Computed values

We ran DFT-PBEsol on ordered ZrRhAs0.75P0.25 in P-43m, cubic and found that its average electron effective mass is 0.35 m₀.
We ran DFT (r2SCAN) on Sc3RhAl3Sn2 in P-62m and found that its main component V_zz of the EFG tensor at Sc is -1.14 ×10²¹ V/m², its (V_xx − V_yy)/V_zz at the Sc site is 0.91, its magnitude of e²qQ/h at the Sc site is 6.06 MHz, its highest NQR transition frequency for Sc is 1.18 MHz, its main component V_zz of the EFG tensor at Rh is 0.73 ×10²¹ V/m² and its (V_xx − V_yy)/V_zz at the Rh site is 0.00.
We ran r2SCAN+U on the potassium cerium bromide K3CeBr6 in P2_1/c, monoclinic and found that its V/N is 37.5 Å³ per atom.
When a film of orthorhombic Cu3Sn(100) on hexagonal AlN(11-20) is calculated with r2SCAN+rVV10 (remark: this method failed a lab check: work of separation), the work of separation is 1.56 J m⁻².
When double perovskite strontium aluminum tantalate (3 1 1) in Fm-3m, cubic (top layer a half-occupied layer of Ta, then SrO3) is calculated with DFT (r2SCAN), the energy of occupied surface states above the valence band maximum is 0.74 eV and the mean of the two principal surface stresses (tension positive) is 1.2 N/m.
We ran r2SCAN + spin-orbit coupling on mobile electrons in antimony telluride in P-3m1, trigonal (remark: The undoped crystal's own electrons and holes change the coefficient by 10 μV/K or more up to 10¹⁸ per cm³ at 300 K, up to 10¹⁹ at 600 K and up to 10²⁰ at 900 K, and the second set's often at heavier doping and lower temperature too. Those values hang on the gap, and on giving electrons and holes the same relaxation time. r2SCAN usually makes a gap too narrow. HSE06 gives these bands a gap of 0.16 eV) and found that its Seebeck coefficient S at T = 300 K and doping concentration 1e+18 cm⁻³ is -194 μV K⁻¹, its Seebeck coefficient S at T = 300 K and doping concentration 1e+19 cm⁻³ is -171 μV K⁻¹, its Seebeck coefficient S at T = 300 K and doping concentration 1e+20 cm⁻³ is -63 μV K⁻¹ and its Seebeck coefficient S at T = 300 K and doping concentration 1e+21 cm⁻³ is -58 μV K⁻¹.
We ran r2SCAN with HSE06 band edges on C at the O position (C_O) in Y3ONS2 in C2/m, monoclinic (remark: further charges may be stable) and found that its zero-phonon line energy E_ZPL for capture of a hole by the defect with charge -1 is 1.86 eV, its E_rel (h⁺ capture at q = -1) is 0.54 eV, its average phonon energy for hole capture in charge state -1 is 44 meV, its lower bound on the HR factor for hole capture at charge -1 is 12.2, its classical hole capture barrier (q = -1) is 0.81 eV and its emission maximum assuming radiative hole capture by a center of charge -1 is 1.32 eV.
We ran DFT (r2SCAN) on the 119Sn Mössbauer spectrum of Zn6Ga8Sn in R-3 and found that its Sn Mössbauer shift δ (w.r.t. CaSnO3 or SnO2) is 2.93 mm/s, its quadrupole splitting (QS) at the Sn site is 0.44 mm/s, its main component V_zz of the EFG tensor at Sn is -5.29 ×10²¹ V/m² and its (V_xx − V_yy)/V_zz at the Sn site is 0.00.
When a (11-20) slab of yttrium copper arsenide Y2CuAs2 in P6_3/mmc, hexagonal (6.1 Å thick) is calculated with hybrid DFT (HSE06), the electronic density of states near the Fermi level (within about 0.2 eV) is 0.373 states/eV per atom.
When Mg2Si5N8 in Cc is calculated with DFT (r2SCAN), the largest longitudinal piezoelectric stress constant is 0.37 C/m2, the maximum longitudinal piezoelectric strain constant is 1.4 pC/N, the maximum shear piezoelectric charge constant is 2.2 pC/N, the magnitude of the hydrostatic piezoelectric coefficient d_h is 1.0 pC/N, the largest longitudinal open-circuit electric field per unit uniaxial stress is 16.5 mV m/N and the largest squared thickness coupling factor is 0.5 %.
When CsDyZnSe3 in Cmcm (at 600 K) is calculated with r2SCAN+rVV10, the median mean free path Λ of thermal energy carriers is 6.9 nm, the median v_g of heat-carrying phonons is 1.5 km s⁻¹ and the median relaxation time τ of the heat carriers is 4.8 ps.
When intermetallic Ag5Al7 in Amm2, orthorhombic is calculated with DFT (r2SCAN), the electronic density of states at the Fermi level N(E_F) is 0.29 per eV per atom.